Calculated properties

At the r2SCAN level, tetragonal Co2Pd2Pt in P4/mmm shows a conventional cell volume (10 atoms) of 135.9 Å³. According to MACE-MPA-0 (machine-learned potential), HfTa2C3 in Immm has a conventional cell volume of 138.4 Å³, a number of atoms in the cell of 12 and a volume per atom of 11.53 Å³. According to r²SCANh, hexagonal RbHf6O2(CN2)3F15 in P-6m2 has a volume of the unit cell of 525.0 Å³ and a number of formula units Z of 1. According to r2SCAN, NiAsTe in Pmn21 has a volume of the conventional unit cell (6 atoms) of 116.6 Å³. At the r2SCAN level, orthorhombic Cs2ZnSn in Cmcm shows a cell volume V of 706.1 Å³ and a number of formula units Z of 4. According to r²SCAN+U, monoclinic Fe4(PO4)3 in Cc has a unit cell volume of 901.4 Å³, a number of formula units Z of 4 and a volume per atom of 11.86 Å³. According to r²SCAN+rVV10, TaO2 in C2/m has a volume of the unit cell of 321.1 Å³, a number of atoms in the cell of 24 and a volume per atom of 13.38 Å³. At the r2SCAN level, orthorhombic CaAu3Bi in Cmcm shows a conventional cell volume (20 atoms) of 468.8 Å³ and a volume per atom of 23.44 Å³. According to PBEsol, SrMg5Pb2O in Cm has a unit cell volume (Z = 2) of 397.6 Å³. At the SevenNet-0 (machine-learned potential) level, wurtzite InN in P63mc shows a unit-cell volume of 64.32 Å³ and a number of atoms in the cell of 4. According to r²SCAN+U, monoclinic Li4Fe5(PO4)6 in Pc has a cell volume V (Z = 2) of 897.8 Å³ and a volume per atom of 11.51 Å³. According to BEEF-vdW, monoclinic RbAuI3 in C2/m has a unit-cell volume of 922.6 Å³ and a number of atoms in the cell of 20. At the r2SCAN level, CsCl-type VTc shows a cell volume of 27.16 Å³ and a number of formula units Z of 1. According to r2SCAN, L12 PtCu3 has a cell volume of 50.24 Å³ and a number of atoms in the cell of 4. At the r2SCAN level, hexagonal LuMnCo4 in P6/mmm shows a cell volume (Z = 2) of 167.2 Å³. At the PET-MAD-S 1.6 (machine-learned potential) level, monoclinic BaAgZn2Ga in C2 (remark: doubtful) shows a volume of the conventional unit cell (10 atoms) of 224.8 Å³.